HSE06 run on silicon dicarbide (space group P41212, #92) finished: conventional cell volume = 219.4 Å³, number of atoms in the cell = 24, volume per atom = 9.140 Å³
r2SCAN run on ScMnB4 (space group Cmmm, #65) finished: unit-cell volume (24 atoms) = 210.7 Å³, volume per atom = 8.780 Å³
MACE-MPA-0 (machine-learned potential) run on CaSi4 (space group Fmmm, #69) (remark: doubtful) finished: volume of the conventional unit cell (Z = 4) = 368.5 Å³
r2SCAN run on CaCo3Cu5 (space group P3m1, #156) finished: cell volume = 959.8 Å³, number of atoms in the cell = 72
WC run on SiGe (space group P3m1, #156) finished: volume of the conventional unit cell = 170.2 Å³, number of atoms in the cell = 8
HISS run on TaCo4Al3 (space group P4/mmm) finished: volume of the conventional unit cell (Z = 1) = 92.46 Å³
EAM (force field) run on W3Ag (space group P2/m, #10) finished: unit cell volume (Z = 2) = 133.0 Å³
r2SCAN run on Cu2GaAlO4 (space group P-3m1, #164) finished: volume of the unit cell = 83.12 Å³, number of atoms in the cell = 8
LDA run on InTaO4 (space group Cmmm) finished: unit cell volume = 144.2 Å³, number of atoms in the cell = 12, volume per atom = 12.02 Å³
PBE run on YbTaO (space group P4/nmm, #129) finished: unit cell volume (18 atoms) = 279.4 Å³
LDA run on Ti4GeSi3 (space group R3, #146) finished: unit cell volume (hexagonal axes) = 354.1 Å³, number of formula units Z = 3
PBEsol run on Co3Ni4Al4 (space group P3m1, #156) finished: unit cell volume (11 atoms) = 129.1 Å³
r2SCAN+U run on Ca2MnF6 (space group P42/mnm) finished: unit-cell volume (18 atoms) = 268.4 Å³, volume per atom = 14.91 Å³
PBEsol run on YScInN3 (space group Imm2) finished: unit-cell volume = 152.6 Å³, number of atoms in the cell = 12
PBE run on NbWSi4 (space group C2/m, #12) finished: cell volume V (12 atoms) = 170.5 Å³
HSE06 run on Sn4N5 (space group C2/m, #12) finished: unit cell volume (18 atoms) = 242.8 Å³, volume per atom = 13.49 Å³
PBE run on AuIn3PAs3 (space group Amm2, #38) finished: unit-cell volume = 443.1 Å³, number of atoms in the cell = 16, volume per atom = 27.69 Å³
r2SCAN+U run on MgFeV(P2O7)2 (space group P1, #1) finished: unit cell volume (21 atoms) = 257.9 Å³
LDA run on body-centered cubic ruthenium finished: conventional cell volume (2 atoms) = 26.83 Å³, volume per atom = 13.42 Å³
r2SCAN run on Ca2WO5 (space group P21/c) finished: cell volume V (32 atoms) = 410.6 Å³
PBEsol run on WRe2 (space group Fmmm, #69) finished: unit cell volume (Z = 4) = 180.1 Å³
r2SCAN+rVV10 run on Al2SnO5 (space group C2/c) finished: volume of the unit cell = 317.8 Å³, number of formula units Z = 4
PET-OMat-S (machine-learned potential) run on BaPdS3 (space group P63/mmc, #194) finished: volume of the unit cell = 237.5 Å³, number of formula units Z = 2
r2SCAN run on C40 TiSi2 (space group P6222) finished: volume of the conventional unit cell (Z = 3) = 125.8 Å³